DFT results

Compound, Theory, Remark, Allen-Feldman thermal conductivity at 100 K [W/mK], Allen-Feldman thermal conductivity at 150 K [W/mK], Allen-Feldman thermal conductivity at 200 K [W/mK], Allen-Feldman thermal conductivity at 250 K [W/mK], Allen-Feldman thermal conductivity at 400 K [W/mK], Allen-Feldman thermal conductivity at 500 K [W/mK]
a-Zn-Sn-W-Si-O (cation ratio Zn:Sn:W:Si = 42:27:18:13), r2SCAN+rVV10, a learned potential made the glass; this method failed its lab check; its conductivities tend to be low, 0.362, 0.465, 0.531, 0.577, 0.652, 0.676